First-principles data

[vdW-DF-cx] Ca₂PdPt₅Al₄ (space group Cmmm): unit cell volume (24 atoms) = 424.6 Å³, volume per atom = 17.69 Å³
[PBEsol] beta-tin Si: unit cell volume (4 atoms) = 60.14 Å³
[r2SCAN] IrPt₄ (space group I4/m): unit cell volume = 150.6 Å³, number of atoms in the cell = 10
[EAM (force field)] Ag₃Al (space group P6₃/mmc): unit cell volume = 136.5 Å³, number of formula units Z = 2
[MACE-MPA-0 (machine-learned potential)] ScAlTa₂O₈ (space group Cmmm): unit cell volume = 273.9 Å³, number of atoms in the cell = 24
[WC] Ga₃Al₃Sb₄As₂ (space group P3m1): unit cell volume = 320.2 Å³, number of atoms in the cell = 12
[PBEsol] MnAlH₆ (space group R3̄): unit cell volume (hexagonal axes) = 167.1 Å³, number of formula units Z = 3
[PBEsol] V₂NiSi₆ (space group Immm): unit cell volume = 251.9 Å³, number of formula units Z = 2
[LDA] Ti₂CrIr₂NiIn₂ (space group P4̄m2): unit cell volume (8 atoms) = 116.2 Å³
[PET-OMAD-S (machine-learned potential)] PtPdTe₃Se (space group P3m1): unit cell volume (6 atoms) = 136.8 Å³
[rVV10] GeFBr (space group Pmn2₁): unit cell volume = 130.6 Å³, number of formula units Z = 2
[r2SCAN] PdPt₁₅Cu₄ (space group P4/mmm): unit cell volume (20 atoms) = 291.4 Å³, volume per atom = 14.57 Å³
[r2SCAN] Cu₄Zn₂Si₂TeSe₇ (space group P1): unit cell volume = 348.9 Å³, number of formula units Z = 1
[TM] Mg4STe3 (space group Amm2): unit cell volume (16 atoms) = 481.4 Å³
[r2SCAN] Y₃Fe₂Ge₄ (space group C2/m): unit cell volume (Z = 2) = 349.4 Å³
[r2SCAN] ZnAc₂O₂Br₄ (space group P4̄m2): unit cell volume = 239.4 Å³, number of atoms in the cell = 9
[MACE-MPA-0+D3(BJ) (machine-learned potential)] ScGaAl2O6 (space group R3): unit cell volume (hexagonal axes) = 285.5 Å³, number of formula units Z = 3
[r2SCAN] Sr₂AgSbO₆ (space group P2₁/c): unit cell volume (20 atoms) = 283.0 Å³
[PBEsol] ScPdSb₂ (space group P4/nmm): unit cell volume (Z = 2) = 166.6 Å³
[r²SCAN+rVV10] WMoS₄ (space group Cm): unit cell volume (12 atoms) = 218.3 Å³
[rVV10] Pb3BrI5 (space group P3m1): unit cell volume = 375.7 Å³, number of atoms in the cell = 9
[PET-MAD-S 1.6+D3(BJ) (machine-learned potential)] Li₃LaCS (space group P3m1): unit cell volume = 86.75 Å³, number of formula units Z = 1
[r2SCAN] K₃PrS₃ (space group R3c): unit cell volume (hexagonal axes, Z = 6) = 1176 Å³
[PET-OMAD-S (machine-learned potential)] MgZnS2 (space group I41/amd): unit cell volume = 265.9 Å³, number of atoms in the cell = 16, volume per atom = 16.62 Å³
[r2SCAN] Sc2B3N5 (space group P21): unit cell volume (80 atoms) = 846.4 Å³, volume per atom = 10.58 Å³
[r2SCAN] TiPt5Al (space group P4/mmm): unit cell volume = 108.8 Å³, number of atoms in the cell = 7
[PBE] Ge₂N₂O (space group Cmc2₁): unit cell volume (20 atoms) = 285.7 Å³
[PET-OMat-S+D3(BJ) (machine-learned potential)] HgSe (space group Cm): unit cell volume = 354.6 Å³, number of formula units Z = 6
[PW91] YTaO₄ (space group P4̄m2): unit cell volume (6 atoms) = 69.70 Å³
[r²SCAN+U+rVV10] CaCu₂O₃ (space group Pmmn): unit cell volume (12 atoms) = 140.5 Å³
[HSE06+D3] WMoS2Te2 (space group P2/m): unit cell volume = 253.3 Å³, number of formula units Z = 2, volume per atom = 21.11 Å³
[r²SCAN+rVV10] KIr₂ZnGe₂ (space group P4/nmm): unit cell volume (Z = 2) = 263.5 Å³, volume per atom = 21.96 Å³